DFT results

We ran r2SCAN+rVV10 on NiSi(011) grown on Na₂S(111) and found that its shortest film–substrate distance is 2.20 Å and its interface dipole barrier is 2.67 eV. When VMo₄Cr (P4/mmm, No. 123) is calculated with DFT-r2SCAN, the average volume per atom is 15 Å3/atom.